Calculated properties

P-6m2 WC(10-10) on F-43m BeSe(110) by r2SCAN+rVV10 → shortest distance across 1.73 Å, interface dipole 1.34 eV
PdSnF6 [R-3] by DFT-r2SCAN → formation energy -2.23 eV/atom
BiInO4 [Cmmm] by DFT-r2SCAN → quadrupole coupling size (In) 113 MHz, highest NQR line (In) 18.7 MHz
RbYTe2 [P6_3/mmc] by r2SCAN+rVV10 → energy above hull 0.0 meV/atom, cohesive energy 4.20 eV/atom, density 4.85 g/cm³, formation energy with spin-orbit coupling -1.649 eV/atom
NiAl6 [R-3], (10-11) surface, 13.8 Å film by DFT-r2SCAN → density of states within about 0.2 eV of the Fermi level 0.362 states/eV per atom
U(PO4)Cl [Cmcm] by r2SCAN+U → volume 15.6 Å³/atom
Cs3ClBr2 [P-3m1] by DFT (LDA) → lowest optical phonon at the zone centre (negative if imaginary) 47.49 cm⁻¹
LaScInN3 [P2/m], at the lattice parameters of YScInN3 by DFT-r2SCAN → computed smallest direct gap 0.534 eV
CaUO2(SeO3)2 [P-1] by DFT-r2SCAN → computed least direct gap 2.19 eV, computed band gap with spin-orbit coupling 2.00 eV
Mg2Au4Zn3 [C2/m] by DFT-r2SCAN → field gradient Vzz (Mg) 0.65 ×10²¹ V/m², field gradient's asymmetry (Mg) 0.36, quadrupole coupling size (Mg) 3.12 MHz, highest NQR line (Mg) 0.914 MHz
In2Al2P3Sb [R3m], -2% biaxial strain in the (11-20) plane by MACE-MPA-0 (machine-learned potential) → volume 24.8 Å³/atom
SrNiIrCu [R3m] by DFT-r2SCAN → field gradient Vzz (Sr) -9.33 ×10²¹ V/m², field gradient's asymmetry (Sr) 0.00, quadrupole coupling size (Sr) 68.8 MHz, highest NQR line (Sr) 11.5 MHz, field gradient Vzz (Ni) -8.34 ×10²¹ V/m², field gradient's asymmetry (Ni) 0.00
RbPt2Se3 [R-3m] by TPSS → computed widest gap near the Fermi level 1.098 eV, computed gap between filled and empty levels 1.098 eV
Zr2TiNi2Pd2As4 [Pm] by DFT-r2SCAN → mean Bader charge (Zr) 1.65 e, mean Bader charge (Ti) 1.45 e, mean Bader charge (Ni) -0.11 e, mean Bader charge (Pd) -0.61 e, mean Bader charge (As) -0.83 e
Ta2Se9 [C2/c] by r2SCAN+rVV10 → formation energy -0.52 eV/atom
Zn2GeS4 [I-4], (001) surface by RPBE → adsorption energy of H by RPBE 0.53 eV
TlMo3Te3 [P6_3/m], valence-band holes by HSE06 + SOC → Seebeck coefficient at 900 K (doping 1e+18 per cm³) 1 μV/K, Seebeck coefficient at 900 K (doping 1e+19 per cm³) 1 μV/K, Seebeck coefficient at 900 K (doping 1e+20 per cm³) 0 μV/K, Seebeck coefficient at 900 K (doping 1e+21 per cm³) -25 μV/K
UNi2As2 [P4/nmm] by DFT-r2SCAN → resistivity times mean free path along worst axis 35.9 ×10⁻¹⁶ Ω m²
BiFeCr2O8 [C2/m] by r2SCAN+U → elastic constant (C11) 355 GPa, elastic constant (C12) 1.8 GPa, elastic constant (C13) 119 GPa, elastic constant (C22) 416 GPa, elastic constant (C23) 172 GPa, elastic constant (C33) 412 GPa
RbLiTeCl6 [P312] by r2SCAN + SOC → valence spin splitting 12 meV, conduction spin splitting 250 meV
ZrPd7Sn2 [I4/mmm] by DFT-r2SCAN → computed band gap with spin-orbit coupling 0.00 eV
cubic inverse perovskite Ca3GeO by DFT (LDA) (remark: without LO-TO splitting) → highest zone-center phonon frequency 370 cm-1
CuC6O4N8H4 [P-1] by r2SCAN+rVV10 → bulk modulus 26 GPa
Ge3Te2Se [P-3m1] by r2SCAN+rVV10 → formation energy -0.06 eV/atom
Li2ZnSnS4 [Pc] by DFT-r2SCAN → mean Bader basin volume (Li) 3.7 Å³, mean Bader basin volume (Zn) 13.4 Å³, mean Bader basin volume (Sn) 18.3 Å³, mean Bader basin volume (S) 33.1 Å³
SiSe2 [P2_1/c], (100) surface by r2SCAN+rVV10 → surface ionization energy 6.14 eV
PtGe13Si17P [Pm] by DFT-r2SCAN → states at the Fermi level per eV per atom of its element (Pt 5d) 0.24, states at the Fermi level per eV per atom of its element (Ge 4s) 0.007, states at the Fermi level per eV per atom of its element (Ge 4p) 0.034, states at the Fermi level per eV per atom of its element (Si 3p) 0.046, states at the Fermi level per eV per atom of its element (P 3p) 0.16
CuNb(PO4)2 [P2_1/m] by DFT-r2SCAN → quadrupole coupling size (Nb) 97.6 MHz, highest NQR line (Nb) 16.1 MHz
NaLi2AlH6 [R3] by r2SCAN + SOC → valence spin splitting 0.00 meV, conduction spin splitting 0.00 meV
K2Mo3As3 [P-6m2], neutral H interstitial, 32-atom cell by DFT-r2SCAN → density of states within about 0.4 eV of the Fermi level 0.436 states/eV per atom
Cd4SeS3 [R3m], S on Cd's site, site 3a at 0 0 0.5 by r2SCAN+rVV10 with HSE06 band edges (remark: further charges may be stable) → emission width at 300 K (electron capture at charge +1) 0.40 eV
MnInSn2S5 [P2_1] by r2SCAN+rVV10 → distance to the next valence band of its spin 0.36 eV